compound & space group & method & remark & result \\
\hline
Li₄Zn₃Al & P4̄m2, No. 115 & r2SCAN meta-GGA & - & unit cell volume (Z = 1) 115.8 Å³ \\
Mg₂V₂Rh₅Al & R3̄m, No. 166 & r2SCAN meta-GGA & - & unit cell volume (hexagonal axes) 419.4 Å³; number of atoms in the cell 30 \\
NdB & Cmcm & vdW-DF3-opt2 & - & unit cell volume 160.4 Å³; number of formula units Z 4 \\
La₃IO₈ & Cmcm, No. 63 & r2SCAN meta-GGA & - & cell volume V 685.9 Å³; number of formula units Z 4 \\
SnCdSe₂ & Pmmn, No. 59 & optPBE-vdW & - & volume of the conventional unit cell 241.4 Å³; number of formula units Z 2 \\
Tl₄Cd₃F₁₀ & I4/mmm, No. 139 & r2SCAN meta-GGA & - & cell volume V (34 atoms) 606.6 Å³; volume per atom 17.84 Å³ \\
zinc-blende BAs & - & r2SCAN meta-GGA & - & volume of the unit cell (8 atoms) 109.7 Å³ \\
LaN & P6₃/mmc, No. 194 & optB88-vdW & - & unit cell volume 85.89 Å³; number of atoms in the cell 4; volume per atom 21.47 Å³ \\
Ga₂InP₃ & P3m1, No. 156 & GFN1-xTB (tight binding) & - & cell volume V (6 atoms) 140.7 Å³ \\
TaInS₂ & P6̄m2, No. 187 & r²SCAN+SOC & - & cell volume (Z = 1) 83.52 Å³; volume per atom 20.88 Å³ \\
TmTe₂ & P4/nmm, No. 129 & DFT (PBEsol) & - & unit cell volume 163.7 Å³; number of formula units Z 2; volume per atom 27.28 Å³ \\
Ti₃Bi & P6₃/mmc, No. 194 & SevenNet-l3i5 (machine-learned potential) & - & cell volume V (8 atoms) 150.4 Å³; volume per atom 18.81 Å³ \\
Cs2NaBiI6 & I4/mmm & PBE+D3 & - & unit cell volume (20 atoms) 950.7 Å³ \\
SbAl₄PAs₄ & R3m, No. 160 & DFT (PBEsol) & - & unit cell volume (hexagonal axes, 30 atoms) 722.3 Å³ \\
K₃GaSe₃ & P2₁/c, No. 14 & DFT (PBE) & - & unit cell volume 914.3 Å³; number of atoms in the cell 28 \\
CsTl₄F₅ & I4̄, No. 82 & HSE06 hybrid DFT & - & volume of the conventional unit cell 586.0 Å³; number of atoms in the cell 20 \\
PtPdSi & F4̄3m, No. 216 & r2SCAN meta-GGA & - & unit-cell volume (12 atoms) 184.1 Å³ \\
PdPt₇Ge₂Bi₂ & I4/mmm, No. 139 & r2SCAN meta-GGA & - & volume of the conventional unit cell 469.2 Å³; number of atoms in the cell 24; volume per atom 19.55 Å³ \\
GeVAsO₆ & P312, No. 149 & HSE06 hybrid DFT & - & unit cell volume 101.4 Å³; number of formula units Z 1 \\
Ba₂ZrTiO₆ & P4mm, No. 99 & MACE-MPA-0 (machine-learned potential) & - & cell volume V (10 atoms) 143.1 Å³ \\
MnCo2Al & Fm-3m & HISS & doubtful & unit cell volume 220.5 Å³; number of formula units Z 4 \\
ThGeSe & I4/mmm, No. 139 & r2SCAN meta-GGA & - & cell volume V 291.0 Å³; number of formula units Z 4 \\
BaSnGe & P2₁/c, No. 14 & r2SCAN meta-GGA & - & volume of the conventional unit cell (Z = 8) 812.4 Å³ \\
Hf₄AsN₄Br₂ & R3̄m, No. 166 & r²SCAN+rVV10 & - & cell volume (hexagonal axes) 554.7 Å³; number of formula units Z 3 \\